## Mg6CdZnO8 (P4/mmm)
DFT-r2SCAN results
volume: 10.0 Å³ per atom

## Mn2ZnGe (P4/mmm)
DFT-r2SCAN results
colour CIELAB (L*): 75
colour CIELAB (a*): 1
colour CIELAB (b*): 2
colour CIELAB (C*): 2

## La2RhCuAs2O2 (P-4m2)
DFT-r2SCAN results
states at the Fermi level per eV per atom of its element (O 2p): 0.038

## KGaP4O12 (C2/m), evaluated at temperature T = 300 K
DFT-r2SCAN results
cubic forces at classical thermal displacements percent of harmonic: 13

## TaPd5Au2 (I4/mmm)
DFT-r2SCAN results
interband ε2 (0.5 eV): 45
interband ε2 (0.75 eV): 30
interband ε2 (1 eV): 35
interband ε2 (1.25 eV): 34
interband ε2 (1.5 eV): 36
interband ε2 (2 eV): 38

## NiAl2 (I4/mcm)
DFT-r2SCAN results
wavelength (dip in reflectance): 470 nm
reflectance (dip in reflectance): 47 %

## Ca4PdPt (C2/c)
DFT-r2SCAN results
states at the Fermi level per eV per atom of its element (Ca 3d): 0.33
states at the Fermi level per eV per atom of its element (Pd 4d): 0.093
states at the Fermi level per eV per atom of its element (Pt 5d): 0.079

## Er3Si3O10F (P2_1/c)
DFT-r2SCAN results
mean Bader basin volume (Er): 12.5 Å³
mean Bader basin volume (Si): 2.8 Å³
mean Bader basin volume (O): 14.6 Å³
mean Bader basin volume (F): 12.7 Å³